CuLaSTe (P2$_1$/c) by r2SCAN meta-GGA -> average La vibrational frequency ω$_{av}$ 103 cm^-1, average Cu vibrational frequency ω$_{av}$ 114 cm^-1, average Te vibrational frequency ω$_{av}$ 106 cm^-1, average S vibrational frequency ω$_{av}$ 232 cm^-1
CeCsSe$_3$Sn (P2$_1$/m) by r2SCAN+rVV10 -> mean Bader basin volume V$_{Bader}$ of Cs 39.2 Å³, mean Bader basin volume V$_{Bader}$ of Ce 21.4 Å³, mean Bader basin volume V$_{Bader}$ of Sn 25.8 Å³, mean Bader basin volume V$_{Bader}$ of Se 40.3 Å³
Ge$_3$MoSiW (Cm) by PET-OMAD-S (machine-learned potential) -> lowest zone-center optical phonon frequency (negative if imaginary) 134.5 cm^-1
Cl$_6$InNpRb (P4$_2$nm) by r2SCAN+U -> depth of the opposite-spin VBM below the overall VBM 0.07 eV, opposite-spin conduction band edge above the CBM 0.72 eV
LiNbO3-type LiO$_3$Ta by r2SCAN meta-GGA -> max. EO coefficient r$_{ij}$ 25.1 pm/V, (n³r)_max 252 pm/V, maximum electro-optic figure of merit n³r/ε (ε along the field) 7.56 pm/V
AlHfSi (P$\bar{6}$2m) by GGA-PBEsol -> c$_{33}$ 197.1 GPa, c$_{44}$ 66.56 GPa, ν (Hill average) 0.370, aggregate compressional wave velocity V$_P$ 4.826 km s⁻¹, polycrystalline transverse sound velocity 2.191 km s⁻¹, θ$_D$ from the mean sound velocity 290.5 K
RuPdGaAl (Pmmm), neutral Pd vacancy, 32-atom cell by r2SCAN meta-GGA -> avg. 1NN radial relaxation around the defect (+ outward, − inward) -0.113 Å, max. displacement of host atoms 0.129 Å
CoK$_2$O$_{12}$P$_4$ (Cc) by r2SCAN+U -> calculated lowest direct bandgap 3.88 eV
BaZr3Se6 (P21/m) by r2SCAN+rVV10 -> bulk resistivity times mean free path along the axis where the product is largest 384 ×10⁻¹⁶ Ω m²
CsSe$_3$YZn (Cmcm), mobile holes (h⁺) by r2SCAN + spin-orbit coupling -> thermoelectric power (TEP) at 600 K with doping of 1e+18 per cubic centimetre 600 uV/K, thermoelectric power (TEP) at 600 K with doping of 1e+19 per cubic centimetre 404 uV/K, thermoelectric power (TEP) at 600 K with doping of 1e+20 per cubic centimetre 217 uV/K, thermoelectric power (TEP) at 600 K with doping of 1e+21 per cubic centimetre 74 uV/K
BiCrGaO$_6$ (P4$_2$nm) by r2SCAN shifted to the HSE06 gap -> calculated optical absorption onset relative to E$_g$ 0.18 eV, absorption threshold for vertical transitions at α = 10 μm⁻¹ 2.50 eV, linear absorption coefficient (direct transitions, 589 nm) 0.00 per μm, η$_{max}$ of an ideal 0.5 μm thick solar cell (direct transitions only) 9.9 %
F$_6$VZn (P$\bar{1}$) by r2SCAN+U -> V NQCC (absolute value) 13.8 MHz, highest V NQR frequency 2.95 MHz
Cu$_2$HfSe$_3$ (C2/m) by r2SCAN meta-GGA -> average electron effective mass 0.75 m0
In$_2$O$_6$SnSr (R$\bar{3}$) by GGA-PBEsol -> E$_f$ -1.9 eV atom⁻¹
CrIr$_2$Ru (P4/mmm), fixed NbRuIr$_2$ cell by GGA-PBEsol -> N(E) within ~0.2 eV of E$_F$ 0.970 states/eV per atom, Fermi velocity averaged over the Fermi surface 4.652 10⁵ m/s, spin polarisation near the Fermi level 24.54 %, Voigt–Reuss–Hill shear modulus 167.3 GPa, isotropic Young's modulus in the Voigt–Reuss–Hill (VRH) scheme 395.1 GPa, c$_{11}$ 369.7 GPa
NbRu2Co (Pmm2) by optB88-vdW (remark: doubtful: it includes the strain energy of another functional's geometry) -> E$_f$ -0.2 eV atom⁻¹
Co$_4$FeMn$_3$ (P4/mmm) by r2SCAN meta-GGA -> maximum local moment m$_{max}$ 3.13 μB, magnetic polarization J 2.17 T, magnitude of the spin polarization at the Fermi level 79 %, E(lowest non-FM order) − E(FM) 86 meV per magnetic atom
amorphous Al$_{0.45}$B$_{0.27}$Si$_{0.23}$Ba$_{0.05}$O$_{1.59}$ by r2SCAN+rVV10 (remark: a learned potential made the glass; the cells have voids) -> speed of sound (longitudinal) 5.65 km s⁻¹, shear wave velocity 3.10 km s⁻¹
ordered Sc$_{0.5}$Al$_{0.5}$N (Pmmn), +3% uniaxial deformation along [100] by DD-RSH-CAM -> calculated E$_g$ 2.4 eV
C$_3$VZr$_2$ (P4/mmm) by HISS -> N(E) within ~0.4 eV of E$_F$ 0.264 states/eV per atom
LaMgSn$_2$ (I$\bar{4}$2m) by r2SCAN + spin-orbit coupling (remark: The undoped crystal's own electrons and holes change the coefficient by 10 μV/K or more up to 10²¹ per cm³ at 300 K, up to 10²¹ at 600 K and up to 10²¹ at 900 K, and the second set's often at heavier doping and lower temperature too. Those values hang on the overlap, and on giving electrons and holes the same relaxation time. r2SCAN can close a real gap. HSE06 gives these bands no gap) -> σ/τ (undoped, 300 K) 56 ×10¹⁸ per Ω m s, σ/τ (undoped, 600 K) 58 ×10¹⁸ per Ω m s, σ/τ (undoped, 900 K) 61 ×10¹⁸ per Ω m s
Zr8Ta3SbO26 (P1) by r2SCAN meta-GGA -> volume 12 Å3/atom
FO$_2$V (Cc) by r2SCAN meta-GGA -> max. EO coefficient r$_{ij}$ 106 pm/V, (n³r)_max 1597 pm/V, maximum electro-optic figure of merit n³r/ε (ε along the field) 44.5 pm/V
NbRuTaW (P4mm) by HSE06 hybrid DFT -> lowest zone-center optical phonon frequency (negative if imaginary) 113.6 cm^-1
MoZn (P2$_1$/m) by r2SCAN meta-GGA -> L* 80, color coordinate a* 1, b* value 1, chroma C* 1
C$_3$H$_{18}$N$_3$Na$_3$O$_9$S$_3$ (R$\bar{3}$) by r2SCAN+rVV10 -> calculated lowest direct bandgap 3.33 eV
Lu$_3$OTi (Pm$\bar{3}$m) by r2SCAN meta-GGA (remark: doubtful: it includes the strain energy of another functional's geometry) -> E$_f$ -1.1 eV atom⁻¹
AuCu$_3$Fe$_4$O$_8$ (R$\bar{3}$m) by PBE0 -> calculated fundamental gap including spin–orbit effects 2.03 eV, D$_{calc}$ 6.56 g/cm³, energy above the lowest-energy combination of other phases 64 meV/atom
Nd2O2Te (I4/mmm), at 300 K by r2SCAN meta-GGA -> a-axis lattice thermal conductivity 9.0 W/mK, phonon thermal conductivity along b 9.0 W/mK, κ$_{ph}$ ∥ c 3.1 W/mK
Se$_6$Tl$_2$UZr$_2$ (C2/m) by r2SCAN+rVV10 -> 4d orbital population per Zr atom (occupied states) 2.8, 4p orbital population per Se atom (occupied states) 4.5, centre of gravity of the occupied Se 4p states with respect to the Fermi energy -3.81 eV
Sc2HfAu2 (P-3m1) by DFT-LDA -> calculated E$_g$ 0.0 eV
Sr2Zn2As3 (C2/m) by r2SCAN meta-GGA -> incompressibility 55 GPa